Calculated properties

1. C6H6Cl3N3O2 (P21/c): r²SCAN+rVV10 mean Bader atomic volume of carbon 7.7 Å3, mean Bader atomic volume of hydrogen 4.2 Å3, mean Bader atomic volume of oxygen 17.2 Å3, mean Bader atomic volume of nitrogen 15.7 Å3, mean Bader atomic volume of chlorine 27.2 Å3
2. orthorhombic Ir<sub>4</sub>Sc<sub>4</sub>Y<sub>3</sub> (Immm, #71): DFT (r2SCAN) mean Bader atomic volume of yttrium 15.8 Å3, mean Bader atomic volume of scandium 12.0 Å3, mean Bader atomic volume of iridium 34.9 Å3
3. monoclinic Rb<sub>2</sub>Se<sub>6</sub>SnU<sub>2</sub> (C2/m, #12): r²SCAN+rVV10 mean Bader atomic volume of rubidium 29.5 Å3, mean Bader atomic volume of uranium 21.1 Å3, mean Bader atomic volume of tin 24.3 Å3, mean Bader atomic volume of selenium 38.0 Å3
4. orthorhombic Ga<sub>4</sub>La<sub>3</sub>Mg<sub>4</sub> (Immm, #71): DFT (r2SCAN) mean Bader atomic volume of lanthanum 25.8 Å3, mean Bader atomic volume of magnesium 8.3 Å3, mean Bader atomic volume of gallium 38.9 Å3
5. orthorhombic Ba<sub>3</sub>Zn<sub>8</sub> (Immm, #71): DFT (r2SCAN) mean Bader atomic volume of barium 28.8 Å3, mean Bader atomic volume of zinc 24.0 Å3
6. triclinic C<sub>12</sub>H<sub>14</sub>N<sub>10</sub>O (P-1, #2): r²SCAN+rVV10 mean Bader atomic volume of carbon 8.0 Å3, mean Bader atomic volume of hydrogen 3.8 Å3, mean Bader atomic volume of oxygen 19.6 Å3, mean Bader atomic volume of nitrogen 15.7 Å3
7. triclinic C<sub>26</sub>H<sub>22</sub>N<sub>6</sub>S<sub>8</sub> (P-1, #2): r²SCAN+rVV10 mean Bader atomic volume of carbon 9.5 Å3, mean Bader atomic volume of hydrogen 6.5 Å3, mean Bader atomic volume of nitrogen 18.3 Å3, mean Bader atomic volume of sulfur 25.8 Å3
8. hexagonal BaCuSb (P6<sub>3</sub>/mmc, #194): r²SCAN+rVV10 mean Bader atomic volume of barium 27.9 Å3, mean Bader atomic volume of copper 20.6 Å3, mean Bader atomic volume of antimony 37.6 Å3